Calculated properties

We ran r²SCAN on Ba2MgGa3Sn4 (P-4m2, #115) and found that its Fermi-level DOS including spin-orbit effects is 0.29 per eV per atom.